First-principles data

monoclinic GaAlO3 / DFT-PBEsol / cell volume (Z = 4): 197.8 Å³ / volume per atom: 9.891 Å³
Tl6WO12 [R-3] / DFT-r2SCAN / cell volume (hexagonal axes, 57 atoms): 776.9 Å³
Cs2InH5 [P4/mmm] / MACE-MPA-0 (machine-learned potential) / cell volume: 178.7 Å³ / number of formula units Z: 1 / volume per atom: 22.33 Å³
CoNiGeSi [Pm] / DFT-r2SCAN / cell volume (8 atoms): 98.98 Å³
GaAl2InAs2PSb [Pm] / PET-OMat-S (machine-learned potential) / cell volume: 207.5 Å³ / number of atoms in the cell: 8
TiCrAs2 [P-6m2] / DFT-PBEsol / cell volume: 257.9 Å³ / number of atoms in the cell: 16
La3As4 [I-43d] / DFT-r2SCAN / cell volume (Z = 4): 746.5 Å³
InAu2Sb [P4/mmm] / PET-MAD-S 1.6 (machine-learned potential) / cell volume: 92.13 Å³ / number of formula units Z: 1